First-principles data

1. Ba$_{2}$CaScTi$_{2}$O$_{9}$ (space group P$\bar{3}$m1, no. 164): LDA unit-cell volume 186.0 Å³, number of atoms in the cell 15
2. Zr$_{4}$GeSi (space group I422, no. 97): r²SCAN unit-cell volume 236.6 Å³, number of atoms in the cell 12
3. Mg$_{4}$Pt$_{2}$PdIn (space group C2/m, no. 12): HSE06 unit-cell volume (16 atoms) 270.8 Å³
4. In$_{2}$PAs (space group R3m, no. 160): GFN1-xTB (tight binding) unit-cell volume (hexagonal axes, 24 atoms) 654.4 Å³
5. WMoSi2 (space group P-3m1): GGA-PBEsol unit-cell volume 58.42 Å³, number of atoms in the cell 4
6. CaY$_{2}$Au$_{2}$ZnIn$_{3}$ (space group Imm2, no. 44): GGA-PBEsol unit-cell volume 796.0 Å³, number of formula units Z 4
7. LaAlSi2 (space group P-3m1): r2SCAN+rVV10 unit-cell volume 172.6 Å³, number of atoms in the cell 8
8. VMoP$_{2}$ (space group Pmc2$_{1}$, no. 26): PET-MAD-S 1.6 (machine-learned potential) unit-cell volume 111.1 Å³, number of formula units Z 2
9. MoN (space group P6$_{3}$/mmc, no. 194): GGA-PBEsol unit-cell volume (8 atoms) 78.47 Å³
10. W$_{3}$Se$_{2}$ (space group I4/mmm, no. 139): r2SCAN+rVV10 unit-cell volume (10 atoms) 179.6 Å³
11. Mn2Fe2AlB4 (space group Immm): GGA-PBEsol unit-cell volume 153.2 Å³, number of atoms in the cell 18, volume per atom 8.510 Å³
12. MgPtBi (space group F$\bar{4}$3m, no. 216): r²SCAN unit-cell volume (12 atoms) 270.1 Å³